Computed values

r2SCAN meta-GGA predicts that orthorhombic Ba3Pt4As4 in Immm has a unit cell volume (Z = 2) of 520.1 Å³.

SevenNet-l3i5 (machine-learned potential) gives cubic LaAlF6 in Fm-3m a conventional cell volume (32 atoms) of 579.6 Å³ and a volume per atom of 18.11 Å³.

r2SCAN meta-GGA gives SnTi3C2Ge2 in Pmm2 (remark: doubtful: it relaxed to a cell whose proportions differ from the given one's by over 8%) a cell volume of 148.1 Å³ and a number of formula units Z of 1.

r2SCAN meta-GGA gives orthorhombic TbRhGe in Pnma a volume of the conventional unit cell of 225.0 Å³, a number of formula units Z of 4 and a volume per atom of 18.75 Å³.

PBE+U predicts that rhombohedral Ca7Co2VO12 in R32 has a conventional cell volume (hexagonal axes) of 786.7 Å³, a number of formula units Z of 3 and a volume per atom of 11.92 Å³.

r²SCAN+rVV10 predicts that orthorhombic Pb2SSe in Amm2 has a volume of the conventional unit cell of 217.7 Å³ and a number of formula units Z of 2.

MACE-MPA-0 (machine-learned potential) gives rhombohedral Fe2Ni5 in R-3m a volume of the conventional unit cell (hexagonal axes, 21 atoms) of 237.8 Å³ and a volume per atom of 11.32 Å³.

r2SCAN meta-GGA gives YN in P63/mmc a unit cell volume (Z = 2) of 59.88 Å³ and a volume per atom of 14.97 Å³.

r²SCAN+U predicts that orthorhombic Cu2MoO4 in Fddd has a volume of the conventional unit cell (Z = 8) of 909.4 Å³ and a volume per atom of 16.24 Å³.

rSCAN predicts that cubic magnesium phosphide (Mg3P2) in Pn-3m has a unit cell volume (10 atoms) of 214.7 Å³.

PET-OMat-S (machine-learned potential) gives rhombohedral Sc3GaO6 in R3 a unit cell volume (hexagonal axes, Z = 3) of 344.8 Å³.

r2SCAN meta-GGA gives cubic Mg6TiO8 in Fm-3m a conventional cell volume of 598.2 Å³, a number of atoms in the cell of 60 and a volume per atom of 9.970 Å³.

r²SCAN+rVV10 gives orthorhombic Ga2RuOS2 in Pbcm a conventional cell volume (24 atoms) of 365.8 Å³.

optB88-vdW predicts that NaAcSeTe in R3m has a cell volume (hexagonal axes, 12 atoms) of 400.2 Å³.

MACE-MPA-0+D3(BJ) (machine-learned potential) gives hexagonal lithium antimonide a volume of the unit cell of 145.5 Å³ and a number of atoms in the cell of 8.

DFT (PBEsol) predicts that tetragonal WTaPd4 in P4/mmm has a cell volume V (6 atoms) of 90.43 Å³.